Computed values

| formula | symmetry | method | result |
|---|---|---|---|
| zinc-blende ZnSe | F-43m | optB88-vdW | cell volume V (8 atoms) 192.1 Å³ |
| wolframite indium tantalate | P2/c | r²SCAN | unit cell volume (Z = 2) 145.2 Å³ |
| VNb3O10 | Pm | HSE06+D3 | unit-cell volume (14 atoms) 176.4 Å³ |
| Co3Zr3Ge2Si | P-6 | MACE-MPA-0 (machine-learned potential) | unit-cell volume 138.8 Å³; number of atoms in the cell 9; volume per atom 15.43 Å³ |
| MoReS2Te2 | Imm2 | PBE | unit cell volume (24 atoms) 537.5 Å³ |
| Y2GaSn | Amm2 | r2SCAN+rVV10 | cell volume 203.5 Å³; number of formula units Z 2 |
| CaPdBN | P4/nmm | r²SCAN | volume of the conventional unit cell 107.7 Å³; number of atoms in the cell 8; volume per atom 13.46 Å³ |
| Li2MgSnTe4 | P2/m | r2SCAN+rVV10 | conventional cell volume (8 atoms) 210.0 Å³; volume per atom 26.25 Å³ |
| SnInPd2 | Pmmm | r²SCAN | cell volume (Z = 4) 295.4 Å³ |
| BiDy3Ge3S12 | P1 | r²SCAN | cell volume V (38 atoms) 836.4 Å³; volume per atom 22.01 Å³ |
| In2CN | R-3m | PET-OMAD-S (machine-learned potential) | conventional cell volume (hexagonal axes) 158.0 Å³; number of atoms in the cell 12 |
| ZnY2Mg | Fm-3m | r²SCAN | unit cell volume 398.9 Å³; number of formula units Z 4 |
| Ge2SiC | Pmn2_1 | PET-OMat-S (machine-learned potential) | unit cell volume (8 atoms) 125.2 Å³ |
| Cd6Zn4SeSTe8 | P1 | Stillinger-Weber (force field) | conventional cell volume 600.2 Å³; number of formula units Z 1; volume per atom 30.01 Å³ |
| ThPb | P6322 | r²SCAN | unit cell volume (Z = 8) 509.3 Å³ |
| Ag2Hg | P-6m2 | PET-OMAD-S (machine-learned potential) | unit cell volume (Z = 1) 54.98 Å³ |